ScAuS2 (R3m)
functional: r²SCAN
conventional cell volume (hexagonal axes, Z = 3): 247.2 Å³

orthorhombic yttrium oxide nitrate (Pcca)
functional: r2SCAN+D4
cell volume: 276.0 Å³
number of formula units Z: 4

rhombohedral CdPbSeTe (R3m)
functional: r²SCAN
unit-cell volume (hexagonal axes, Z = 3): 343.8 Å³
volume per atom: 28.65 Å³

tetragonal ZrHf4N4 (I4/m)
functional: TM
unit cell volume (18 atoms): 231.0 Å³